| Crystal | Symmetry | Functional | Result |
|---|---|---|---|
| Fr₄Mn₃F₁₀ | I4/mmm, no. 139 | r²SCAN+U | electron mass (in the ab plane) 0.39 m_e; electron mass (along c) 0.41 m_e |
| Rb₂BaPaS₄ | P2/m, no. 10 | r²SCAN+rVV10 | electron mass (at 4° from [101]) 2.2 m_e; electron mass (along b) 3.5 m_e; electron mass (at 2° from [10−1]) 6.4 m_e |
| CaMnTi2O6 | P42mc | r²SCAN+U | electron mass (in the ab plane) 0.71 m_e; electron mass (along c) 8.1 m_e |
| NaAg₃F₆ | Amm2, no. 38 | r2SCAN | electron mass (along a) 4.1 m_e; electron mass (along c) 8.3 m_e; electron mass (along b) 23 m_e |
| K₂GeO₃ | Cmc2₁, no. 36 | r2SCAN | electron mass (along c) 0.46 m_e; electron mass (along b) 0.48 m_e; electron mass (along a) 0.50 m_e |
| PbCuF₅ | C2/c, no. 15 | r2SCAN | electron mass (at 4° from [10−1]) 1.8 m_e; electron mass (at 7° from [101]) 2.6 m_e; electron mass (along b) 3.5 m_e |
| Rb₃K₂AgBr₆ | C2/m, no. 12 | r²SCAN+rVV10 | electron mass (along b) 0.41 m_e; electron mass (across that direction) 0.40 m_e |
| SnGe₃Se₄ | Pmn2₁, no. 31 | r²SCAN+rVV10 | electron mass (along a) 0.32 m_e; electron mass (along b) 0.38 m_e; electron mass (along c) 0.99 m_e |
| C₆H₂O₂Br₄ | P2₁/c, no. 14 | r²SCAN+rVV10 | electron mass (at 5° from a) 0.59 m_e; electron mass (along b) 1.3 m_e; electron mass (at 5° from the normal to the ab plane) 1.7 m_e |
| Gd₂OSe₂ | Pnma, no. 62 | r2SCAN | electron mass (along b) 0.32 m_e; electron mass (along c) 0.86 m_e |
| C₁₀H₁₄N₈O₂ | P1̄, no. 2 | r²SCAN+rVV10 | electron mass (at 14° from c) 1.1 m_e; electron mass (at 15° from [110]) 1.7 m_e; electron mass (at 15° from [1−10]) 2.9 m_e |
| C₁₅H₁₁Cl₂NOS | P1̄, no. 2 | r²SCAN+rVV10 | electron mass (at 18° from c) 2.4 m_e; electron mass (at 25° from [1−10]) 5.0 m_e; electron mass (at 6° from [110]) 9.8 m_e |
| Ca₈Zn₃CoSi₈O₂₈ | P4̄, no. 81 | r²SCAN+U | electron mass (in the ab plane) 0.47 m_e; electron mass (along c) 0.55 m_e |
| SrCaCdBi₂ | Cmc2₁, no. 36 | r²SCAN+rVV10 | electron mass (along b) 0.042 m_e; electron mass (along c) 0.10 m_e; electron mass (along a) 0.10 m_e |
| RbIrTeO6 | P312 | r2SCAN | electron mass (in the ab plane) 23 m_e |
| Ba₃NiON₂ | P4/mmm, no. 123 | r2SCAN | electron mass (in the ab plane) 0.64 m_e; electron mass (along c) 0.81 m_e |
| C₁₀H₁₁N₃OS | P1̄, no. 2 | r²SCAN+rVV10 | electron mass (along a) 2.2 m_e |
| Hf15SiO32 | P1 | r2SCAN | electron mass (at 16° from [110]) 1.8 m_e; electron mass (at 17° from [1−11]) 2.3 m_e; electron mass (at 16° from [1−1−1]) 11 m_e |
| LiSr₂ReN₄ | P2₁/m, no. 11 | r2SCAN | electron mass (at 7° from c) 0.55 m_e; electron mass (along b) 0.71 m_e; electron mass (at 7° from the normal to the bc plane) 2.2 m_e |
| Rb3MnSc2S6 | C2/m | r2SCAN | electron mass (at 9° from the normal to the bc plane) 14 m_e; electron mass (along b) 21 m_e; electron mass (at 9° from c) 33 m_e |
| C₄H₆CdO₆ | P1̄, no. 2 | r²SCAN+rVV10 | electron mass (along a) 2.0 m_e; electron mass (at 15° from the normal to the ab plane) 33 m_e |
| BaLaAgTe2Se | Cmcm | r²SCAN+rVV10 | electron mass (along a) 0.42 m_e; electron mass (along b) 0.69 m_e; electron mass (along c) 0.91 m_e |
| Na₄FeSbO₆ | C2, no. 5 | r²SCAN+U | electron mass (along b) 2.9 m_e; electron mass (at 2° from a) 5.0 m_e |
| YAgBi2S5 | Cmc21 | r²SCAN+rVV10 | electron mass (along a) 0.18 m_e; electron mass (along b) 0.41 m_e; electron mass (along c) 0.76 m_e |